Calculated properties

| formula | space group | case | method | result |
|---|---|---|---|---|
| Ca3As2 | P-3m1 | - | r²SCAN+rVV10 | energy separation between the two highest valence bands 0.75 eV |
| Sr2CaRh4Sn3 | P-4m2, no. 115 | - | DFT (r2SCAN) | minimum Rh–Sn interatomic distance 2.63 angstrom; minimum Ca–Rh interatomic distance 2.77 angstrom; minimum Sr–Sn interatomic distance 3.44 angstrom |
| Ba2Ru7O18 | P-1 | interstitial B | DFT (r2SCAN) | relaxation volume of one B interstitial 7.3 Å3; net spin moment change of the simulation cell after inserting one boron atom 0.76 μB |
| Fm-3m CaF2(111)/Cm AlGa3N4(010) [wurtzite (11-20)] junction | - | - | r²SCAN+rVV10 with HSE06 band edges | VBO (CaF2 relative to AlGa3N4) -4.14 eV; CBO (CaF2 relative to AlGa3N4) 1.62 eV |
| SrRhBi2 | Immm, no. 71 | - | r²SCAN+rVV10 | Fermi-level DOS including spin-orbit effects 0.44 per eV per atom |
| YIn6GaN8 | P3m1 | - | PET-OMAD-S (machine-learned potential) | frequency of the lowest Γ-point optical mode (negative values denote imaginary frequencies) 25.82 cm⁻¹; average lattice thermal conductivity at 300 K 31.37 W/m-K; lattice thermal conductivity κ⊥ (normal to c) at 300 K 38.48 W/m-K; lattice thermal conductivity parallel to c (300 K) 17.14 W/m-K; isotopically pure lattice thermal conductivity κ_pure at 300 K, averaged over x, y and z 31.65 W/m-K |
| SrRh2Sn2 | P4/nmm, no. 129 | - | DFT (r2SCAN) | bulk elastic modulus 100 GPa |
| Pt3AuZn2 | P4/mmm, no. 123 | - | DFT (r2SCAN) | bulk elastic modulus 199 GPa |
| Mg2In6Ga | C2/m | - | DFT (r2SCAN) | absolute value of eQV_zz/h at the gallium nucleus 14.3 MHz; Ga NQR frequency ν_NQR (highest line) 7.22 MHz |
| Rb2AgBi | Cmcm, no. 63 | - | r²SCAN+rVV10 | C11 34.4 GPa; C12 9.6 GPa; C13 6.2 GPa; C22 29.9 GPa; C23 17.0 GPa; C33 25.3 GPa |
| Ta2SiC | P63/mmc, no. 194 | - | DFT (PBEsol) | density of states within about 0.2 eV of the Fermi energy 0.322 states/eV per atom; G_VRH 125.3 GPa; Hill Young's modulus EH 319.8 GPa; elastic tensor component C11 342.3 GPa; elastic tensor component C12 151.3 GPa; elastic tensor component C13 200.2 GPa |
| yttrium molybdate (Y2Mo3O12) | R-3c, no. 167 | - | DFT (r2SCAN) | modulus of rigidity 15 GPa; elastic modulus 39 GPa |
| ZrNiIrZn | I-4m2, no. 119 | - | DFT (r2SCAN) | real part of the dielectric function at 633 nm -0.38; imaginary permittivity ε″ at 633 nm 22 |
| YFeN2 | C2/m, no. 12 | - | DFT (r2SCAN) | theoretical density 5.91 g/cc; atomisation energy per atom 5.64 eV atom⁻¹ |
| Ba2Zn2P2O | C2/m, no. 12 | at T = 300 K | DFT (r2SCAN) | frequency at which the normalised accumulated lattice thermal conductivity for 100 nm crystallites reaches 50% 54 cm⁻¹; frequency at which the normalised accumulated lattice thermal conductivity for 100 nm crystallites reaches 90% 138 cm⁻¹ |
| Y2MgIr3Si4 | P-4m2 | - | DFT (r2SCAN) | average volume per atom 17.2 Å3/atom |
| V4NiAuC2 | P-6m2, no. 187 | - | DFT (r2SCAN) | real part of the dielectric function at 633 nm 1.4; imaginary permittivity ε″ at 633 nm 33 |
| ZnAlSbTe | R3m | - | r²SCAN+rVV10 | bulk elastic modulus 46 GPa |
| Cu4OF6 | P1, no. 1 | - | DFT (r2SCAN) | average volume per atom 11.3 Å3/atom |
| matlockite-type SrClF | P4/nmm | - | optB86b-vdW | calculated E_gap 5.88 eV |
| YTiCo11 | Imm2, no. 44 | - | DFT (r2SCAN) | ωp 3.04 eV; r.m.s. Fermi speed 2.50 ×10⁵ m/s; ρλ 16.5 ×10⁻¹⁶ Ω m²; ħω_p,min 2.95 eV; largest principal plasma frequency 3.11 eV; ρ0λ along the best axis 15.4 ×10⁻¹⁶ Ω m² |
| Li2AgSbS4 | I-42m, no. 121 | using the Li2AgAsS4 cell parameters | DFT (r2SCAN) | frequency of the lowest Γ-point optical mode (negative values denote imaginary frequencies) 44.18 cm⁻¹; average high-frequency dielectric constant 5.633; direction-averaged n(0) 2.373 |
| ordered Mg0.75Hg0.25S | Pmn21, no. 31 | hole-type charge carriers | r²SCAN+SOC | maximum PF/τ at 300 K 14 ×10¹⁰ W/(m K² s); maximum PF/τ at 600 K 31 ×10¹⁰ W/(m K² s); maximum PF/τ at 900 K 39 ×10¹⁰ W/(m K² s) |
| R3m BaTiO3(11-20)/Fd-3m MgAl2O4(110) junction | - | - | r²SCAN+rVV10 with HSE06 band edges | VBO (BaTiO3 relative to MgAl2O4) 0.36 eV; CBO (BaTiO3 relative to MgAl2O4) -3.25 eV |
| Y2MgPtO6 | P21/c | - | DFT (r2SCAN) | hole mass along the b-axis 1.9 m_0; m* of holes at 9° from the a-axis 2.1 m_0; effective hole mass along a direction tilted 9° from the normal to the a–b plane 2.6 m_0 |
| BiMgO(PO4) | P21/c | at 600 K | DFT (r2SCAN) | median mean free path (MFP) of heat-conducting phonons 17 nm; v_median of heat-carrying phonons 2.6 km s⁻¹; κ-weighted median phonon relaxation time 5.8 ps |
| LiAu2Zn2 | C2/m, no. 12 | - | DFT (r2SCAN) | electric field gradient (EFG) Vzz at lithium nuclei 0.13 ×10²¹ V/m²; lithium electric field gradient (EFG) asymmetry parameter 0.01; absolute value of eQV_zz/h at the lithium nucleus 0.123 MHz; Li NQR frequency ν_NQR (highest line) 0.062 MHz; electric field gradient (EFG) Vzz at zinc nuclei 1.58 ×10²¹ V/m²; zinc electric field gradient (EFG) asymmetry parameter 0.82 |
| La6PtTe2 | P-62m | - | r²SCAN+rVV10 | minimum La–Pt interatomic distance 2.98 angstrom; minimum La–Te interatomic distance 3.36 angstrom |
| LiMnF3 | P-3c1, no. 165 | - | r²SCAN+U | theoretical density 3.74 g/cc |
| CaLa6Zn5 | Cmmm | - | DFT (r2SCAN) | 3d-projected local density of states at the Fermi level per eV per calcium atom 0.44; 5d-projected local density of states at the Fermi level per eV per lanthanum atom 1.19; 4f-projected local density of states at the Fermi level per eV per lanthanum atom 0.12; 3d-projected local density of states at the Fermi level per eV per zinc atom 0.015 |
| Ag2CdSiS4 | Pna21, no. 33 | - | DFT (r2SCAN) | total magnetic moment per atom 0.00 Bohr magnetons per atom |
| AlSe | P63/mmc | - | mTASK | density of states within about 0.2 eV of the Fermi energy 0.332 states/eV per atom; Fermi-surface average of vF 5.719 10⁵ m/s |